DFT results

| formula | symmetry | method | result |
|---|---|---|---|
| rhombohedral Mg2AlVO6 | R3 | r2SCAN with spin–orbit coupling | valence-band spin splitting 20 meV; spin-splitting energy ΔE (CB) 8 meV |
| cubic DyCu3Mn4O12 | Im-3 | r2SCAN+U | highest ν_NQR(O) 1.32 MHz |
| orthorhombic Y3WO7 | C222_1 | r2SCAN+U | hole effective mass along the b axis 2.8 mₑ; hole effective mass along the c axis 3.2 mₑ; a-axis hole effective mass 6.5 mₑ |
| trigonal GaAlN2 | P3m1 | r2SCAN meta-GGA | shear modulus of elasticity 122 GPa; Young's modulus E 306 GPa; Poisson's ratio ν 0.25; mass density 4.75 g/cc; bulk modulus under hydrostatic loading 204 GPa; universal anisotropic index 0.10 |
| monoclinic RbIn(SO4)2 | C2/m | r2SCAN meta-GGA | hole effective mass along the b axis 2.7 mₑ; hole effective mass at 20 degrees from the crystallographic a direction 4.7 mₑ; hole effective mass at 20° from the c* axis 18 mₑ |
| LaMnInSe3 | Cmcm | r2SCAN+rVV10 | net magnetic moment μ 0.00 Bohr magnetons per atom |
| monoclinic Na3Cr2ZrS6 | C2/m | r2SCAN meta-GGA | Fermi-level density of states 0.38 per eV per atom |
| rhombohedral PdCoO2 (01-12) deposited on hexagonal CuScO2 (10-10) | - | r2SCAN+rVV10 | minimum atom–atom distance between film and substrate 1.94 Å; interfacial dipole 0.74 eV |